DFT results

Al₃O₃N [R3̄m, no. 166] / r2SCAN meta-GGA / heat of formation: -2.77 eV/atom
crystal of GaAs with zinc doping of 10^19.6 per cm³, thermally annealed at 475 °C following 475 °C growth at anion share 0.7 under hydrogen at 10^−1 bar / HSE (33% exact exchange) with charged-cell correction / acceptor ionization energy: 0.0236 eV
Ti-Mo compound TiMo₃ [P4/mmm, no. 123] / PET-OMat-S (machine-learned potential) / incompressibility: 210 GPa
Li-Ti-Ni-Al compound LiTiNiAl [F4̄3m, no. 216] / GGA-PBE / heat of formation: -0.47 eV/atom
rubidium zinc oxide (Rb₂ZnO₂) [Ibam, no. 72] / r2SCAN meta-GGA / crystallographic density Dx: 4.73 g/cm³ / E_compound − E_competing phases: 8 meV/atom / cohesive energy: 3.15 eV/atom
zirconium platinum selenide (ZrPtSe₄) [P2/m, no. 10], two-dimensional structure, layer count 1 / PBE+D3(BJ) / cleavage energy: 0.52 J m⁻²
trigonal FeGa₂S₄, two-dimensional structure, layer count 1 / rev-vdW-DF2 / cleavage energy: 0.27 J m⁻²
Lu3TaO7 [C2221] / DD-r2SCANH with spin-orbit coupling / offset of the lowest direct gap above the band gap computed with DD-r²SCANH: 0.14 eV